Calculated properties

formula  symmetry  theory  result
monoclinic lanthanum sulfide chloride (LaSCl)  P2$_{1}$/c, No. 14  r²SCAN+rVV10  effective mass of electrons along the crystallographic c axis 0.95 m₀; effective mass of electrons along the crystallographic b axis 3.2 m₀; electron effective mass perpendicular to the bc plane 21 m₀
tetragonal Ta$_{4}$W$_{3}$  I4/mmm, No. 139  MACE-MPA-0 (machine-learned potential)  bulk modulus B 279 GPa
GaP(110)/SrTiO$_{3}$(110) stack  -  r²SCAN+rVV10 with HSE06 band edges  VBO (GaP relative to SrTiO$_{3}$) 3.10 eV; CBO (GaP relative to SrTiO$_{3}$) 1.98 eV
tetragonal BaIn$_{3}$Al  I4mm, No. 107  r2SCAN meta-GGA  intraband plasma frequency 3.79 eV; rms Fermi velocity ⟨v_F²⟩^(1/2) 8.61 ×10⁵ m/s; λ × ρ$_{0}$ 31.2 ×10⁻¹⁶ Ω m²; minimum plasma energy ħω_p 2.48 eV; plasma frequency along the direction where it is highest 4.30 eV; resistivity × MFP along the best axis 25.1 ×10⁻¹⁶ Ω m²